Compound & Symmetry & Case & Functional & Result \\
\hline
calcium titanium oxide & Cmcm, orthorhombic & electron transport & r2SCAN + spin-orbit coupling & highest power factor over relaxation time (300 K) 19 ×10¹⁰ W/(m K² s); highest power factor over relaxation time (600 K) 58 ×10¹⁰ W/(m K² s); highest power factor over relaxation time (900 K) 93 ×10¹⁰ W/(m K² s) \\
Rb$_{4}$AgNp$_{3}$O$_{12}$ & Im$\bar{3}$m, cubic & - & r2SCAN+U & states at the Fermi level 0.16 per eV per atom \\
ErPdSn (10$\bar{1}$0) surface & P$\bar{6}$2m, hexagonal & outermost layer a half-occupied layer of ErPdSn, subsurface Sn & r2SCAN & outer atoms move out from slab middle (Pd) -0.24 Å; outer atoms move out from slab middle (Er) -0.30 Å; outer atoms move out from slab middle (Sn) 0.20 Å \\
KAgReCl$_{6}$ & P$\bar{3}$1c, trigonal & - & r2SCAN+rVV10 & mean Bader basin volume (K) 21.4 Å³; mean Bader basin volume (Ag) 20.2 Å³; mean Bader basin volume (Re) 13.4 Å³; mean Bader basin volume (Cl) 31.4 Å³ \\